Simulation summary

C18H13ClN2O (space group P-1, triclinic)
functional: r2SCAN+rVV10
energy of formation: 0.00 eV/atom

Ce1 Cu2 K2 Se4 (space group C2/m, monoclinic)
functional: r2SCAN+rVV10
energy of formation: -1.27 eV/atom

La2 N3 Sc1 (space group C2/m, monoclinic)
functional: DFT (r2SCAN)
energy of formation: -1.68 eV/atom

YV2Co10 (space group Immm)
functional: DFT (r2SCAN)
energy of formation: -0.05 eV/atom

ordered In0.75Al0.25P0.5As0.5 (space group R3m, rhombohedral)
functional: hybrid DFT (HSE06)
energy of formation: -0.40 eV/atom

Tl2MnNp2Se6 (space group C2/m)
functional: r2SCAN+rVV10
energy of formation: -1.15 eV/atom

Al1 Au2 Pd3 (space group Cmmm, orthorhombic)
functional: DFT (r2SCAN)
energy of formation: -0.47 eV/atom

Sc4C2SbTe (space group P-6m2)
functional: DFT (r2SCAN)
energy of formation: -0.98 eV/atom

Co2 Mo1 Nb1 (space group Cmmm, orthorhombic)
functional: LAK
energy of formation: 0.29 eV/atom

Nb1 Sc1 W4 (space group F-43m, cubic)
functional: DFT (r2SCAN)
energy of formation: 0.01 eV/atom

ordered Hg0.2Cd0.4Zn0.4 (space group R-3m, rhombohedral)
functional: r2SCAN+rVV10
energy of formation: 0.11 eV/atom

Al4 Pt1 Sc1 (space group Cmcm, orthorhombic)
functional: DFT (r2SCAN)
energy of formation: -0.71 eV/atom

Al1 Co1 Pt1 (space group P6_3/mmc, hexagonal)
functional: MACE-MPA-0 (machine-learned potential)
energy of formation: -0.52 eV/atom

CuGe2As3 (space group Cc)
functional: vdW-DF2
remark: doubtful: it includes the strain energy of another functional's geometry
energy of formation: 0.06 eV/atom

In1 N2 Y1 (space group R-3m, rhombohedral)
functional: r2SCAN+rVV10
energy of formation: -1.03 eV/atom

Ga5 Mg6 N1 (space group R-3c, rhombohedral)
functional: DFT (r2SCAN)
energy of formation: -0.26 eV/atom

Cs2 Pd1 Te2 (space group Immm, orthorhombic)
functional: DFT-PBEsol
energy of formation: -0.83 eV/atom

ordered Ba0.5Sr0.5O (space group P4/mmm, tetragonal)
functional: DFT (r2SCAN)
energy of formation: -2.81 eV/atom

Cl6 Hg1 Pd1 Tl2 (space group C2/m, monoclinic)
functional: r2SCAN+rVV10
remark: doubtful: it includes the strain energy of another functional's geometry
energy of formation: -0.94 eV/atom

La1 Pt2 Zn9 (space group I4_1/amd, tetragonal)
functional: DFT (r2SCAN)
energy of formation: -0.49 eV/atom

Mg1 Rh1 Zn6 (space group P6/mmm, hexagonal)
functional: DFT (r2SCAN)
energy of formation: -0.18 eV/atom

As2 Bi6 Sb1 Sn3 (space group C2/m, monoclinic)
functional: hybrid DFT (HSE06)
remark: doubtful: it includes the strain energy of another functional's geometry
energy of formation: 0.14 eV/atom

La2 O6 S1 (space group C2/c, monoclinic)
functional: rVV10
energy of formation: -2.87 eV/atom

Ga1 Hg1 Ir1 Rh1 (space group F-43m, cubic)
functional: hybrid DFT (HSE06)
energy of formation: -0.17 eV/atom